Calculated properties

Task: estimate the DFT (r2SCAN) result for orthorhombic Hf$_{2}$IrSi$_{2}$ (hafnium iridium silicide) (space group No. 71).
Answer: N(E$_{F}$) including spin-orbit coupling 0.50 per eV per atom and SOC-corrected cohesive energy 6.54 eV/atom

Q: What does DFT (r2SCAN) give for hexagonal intermetallic ScHf$_{3}$ (space group No. 194)?
A: The N(E$_{F}$) including spin-orbit coupling is 0.61 per eV per atom and the SOC-corrected cohesive energy is 5.51 eV/atom.

Q: What does DFT (r2SCAN) give for orthorhombic intermetallic Cu$_{5}$AuZn$_{7}$ (space group No. 44)?
A: The N(E$_{F}$) including spin-orbit coupling is 0.25 per eV per atom.

Task: estimate the DFT (r2SCAN) result for ScRhCuAu (space group Pmmm).
Answer: N(E$_{F}$) including spin-orbit coupling 0.13 per eV per atom

Task: estimate the DFT (r2SCAN) result for hexagonal YHfB$_{4}$ (yttrium hafnium boride) (space group No. 191).
Answer: N(E$_{F}$) including spin-orbit coupling 0.21 per eV per atom and SOC-corrected cohesive energy 6.67 eV/atom

Q: What does DFT (r2SCAN) give for BaAu4Sn12 (space group Im-3)?
A: The N(E$_{F}$) including spin-orbit coupling is 0.34 per eV per atom.

Task: estimate the DFT (r2SCAN) result for tetragonal intermetallic IrPtGa$_{2}$ (space group No. 123).
Answer: N(E$_{F}$) including spin-orbit coupling 0.25 per eV per atom

Task: estimate the DFT (r2SCAN) result for orthorhombic Ta$_{2}$Ge (tantalum germanide) (space group No. 62).
Answer: N(E$_{F}$) including spin-orbit coupling 0.28 per eV per atom

Q: What does DFT (r2SCAN) give for Pt3Ge2Si2 (space group C2/m)?
A: The N(E$_{F}$) including spin-orbit coupling is 0.25 per eV per atom.

Task: estimate the DFT (r2SCAN) result for hexagonal HfV$_{6}$P$_{4}$ (hafnium vanadium phosphide) (space group No. 187).
Answer: N(E$_{F}$) including spin-orbit coupling 0.56 per eV per atom and SOC-corrected cohesive energy 5.23 eV/atom

Q: What does DFT (r2SCAN) give for cubic intermetallic NbFe$_{4}$Ir (space group No. 216)?
A: The N(E$_{F}$) including spin-orbit coupling is 0.98 per eV per atom and the SOC-corrected cohesive energy is 5.33 eV/atom.

Q: What does DFT (r2SCAN) give for Ba2LaHfO6 (space group C2/m)?
A: The N(E$_{F}$) including spin-orbit coupling is 0.62 per eV per atom.